DFT results

| crystal | space group | theory | result |
|---|---|---|---|
| ordered Cs<sub>0.5</sub>K<sub>0.5</sub>MgSb<sub>0.25</sub>As<sub>0.75</sub> | I4mm | GGA-PBEsol | volume of the unit cell (24 atoms) 720.9 Å³ |
| LiSnI4 | C2/m | r2SCAN+rVV10 | unit-cell volume (12 atoms) 423.2 Å³ |